{"compound": "Ni2AuAl4", "space_group": "R-3m", "method": "r²SCAN+rVV10", "cell volume (hexagonal axes) [Å³]": 324.5, "number of atoms in the cell": 21}
{"compound": "In2O3", "space_group": "Pbcn", "method": "MACE-MPA-0 (machine-learned potential)", "cell volume (Z = 4) [Å³]": 256.2}